Task: estimate the HSE06 + spin-orbit coupling result for electron carriers in NbSb2 (niobium antimonide) (space group No. 12).
Answer: (S²σ/τ)_max at T = 300 K 10 ×10¹⁰ W/(m K² s), (S²σ/τ)_max at T = 600 K 24 ×10¹⁰ W/(m K² s) and (S²σ/τ)_max at T = 900 K 30 ×10¹⁰ W/(m K² s)

Task: estimate the r2SCAN + spin-orbit coupling result for electron carriers in Lu2Si2O7 (space group No. 14).
Answer: (S²σ/τ)_max at T = 300 K 2.8 ×10¹⁰ W/(m K² s), (S²σ/τ)_max at T = 600 K 7.8 ×10¹⁰ W/(m K² s) and (S²σ/τ)_max at T = 900 K 14 ×10¹⁰ W/(m K² s)

Q: What does r2SCAN + spin-orbit coupling give for p-type conduction in SiAs4Se8 (space group No. 216) (remark: The undoped crystal's own electrons and holes change the coefficient by 10 μV/K or more up to 10¹⁸ per cm³ at 600 K and up to 10¹⁹ at 900 K, and the second set's often at heavier doping and lower temperature too. Those values, of which some even have their sign reversed, hang on the gap, and on giving electrons and holes the same relaxation time. r2SCAN usually makes a gap too narrow. HSE06 gives these bands a gap of 0.98 eV)?
A: The (S²σ/τ)_max at T = 300 K is 24 ×10¹⁰ W/(m K² s), the (S²σ/τ)_max at T = 600 K is 51 ×10¹⁰ W/(m K² s) and the (S²σ/τ)_max at T = 900 K is 70 ×10¹⁰ W/(m K² s).

Task: estimate the HSE06 + spin-orbit coupling result for electrons in HgAl2Se4 (space group Fd-3m).
Answer: (S²σ/τ)_max at T = 300 K 1.1 ×10¹⁰ W/(m K² s), (S²σ/τ)_max at T = 600 K 3.6 ×10¹⁰ W/(m K² s) and (S²σ/τ)_max at T = 900 K 7.9 ×10¹⁰ W/(m K² s)

Q: What does r2SCAN + spin-orbit coupling give for p-type conduction in ordered Cd0.5Zn0.5Te0.5Se0.5 (space group No. 160)?
A: The peak τ-scaled power factor σS²/τ at 300 K under the constraint abs(S) ≥ 100 μV K⁻¹ is 3.5 ×10¹⁰ W/(m K² s).

Task: estimate the HSE06 + spin-orbit coupling result for p-type conduction in AgIn2SbTe2 (space group No. 36).
Answer: (S²σ/τ)_max at T = 300 K 5.4 ×10¹⁰ W/(m K² s), (S²σ/τ)_max at T = 600 K 13 ×10¹⁰ W/(m K² s) and (S²σ/τ)_max at T = 900 K 20 ×10¹⁰ W/(m K² s)

Q: What does HSE06 + spin-orbit coupling give for electron carriers in Cs2PtCl4 (cesium platinum chloride) (space group No. 123)?
A: The (S²σ/τ)_max at T = 300 K is 10 ×10¹⁰ W/(m K² s), the (S²σ/τ)_max at T = 600 K is 21 ×10¹⁰ W/(m K² s) and the (S²σ/τ)_max at T = 900 K is 27 ×10¹⁰ W/(m K² s).

Task: estimate the r2SCAN + spin-orbit coupling result for electrons in Ca2Nb2O7 (space group Cmc21).
Answer: (S²σ/τ)_max at T = 300 K 11 ×10¹⁰ W/(m K² s), (S²σ/τ)_max at T = 600 K 23 ×10¹⁰ W/(m K² s) and (S²σ/τ)_max at T = 900 K 30 ×10¹⁰ W/(m K² s)

Task: estimate the HSE06 + spin-orbit coupling result for electron carriers in Sr6ZrO8 (strontium zirconium oxide) (space group No. 225).
Answer: (S²σ/τ)_max at T = 300 K 11 ×10¹⁰ W/(m K² s), (S²σ/τ)_max at T = 600 K 36 ×10¹⁰ W/(m K² s) and (S²σ/τ)_max at T = 900 K 65 ×10¹⁰ W/(m K² s)

Q: What does HSE06 + spin-orbit coupling give for holes in luzonite-type InGa3P4 (space group P-43m)?
A: The peak τ-scaled power factor σS²/τ at 300 K under the constraint abs(S) ≥ 100 μV K⁻¹ is 14 ×10¹⁰ W/(m K² s).

Task: estimate the r2SCAN + spin-orbit coupling result for p-type conduction in AgAlSiTe4 (space group No. 82).
Answer: (S²σ/τ)_max at T = 300 K 13 ×10¹⁰ W/(m K² s), (S²σ/τ)_max at T = 600 K 33 ×10¹⁰ W/(m K² s) and (S²σ/τ)_max at T = 900 K 44 ×10¹⁰ W/(m K² s)